First-principles data

* SnGe3 (R3m), (11-20) surface, 8.3 Å film, hydrogen-capped: SevenNet-0 (machine-learned potential) E_surf with the bulk solid and H2 molecules as reference states 0.108 J/m2